DFT (r2SCAN) predicts that Zr3Nb5Cu4 (P4/mmm) has a V/N of 17.1 Å^3/atom.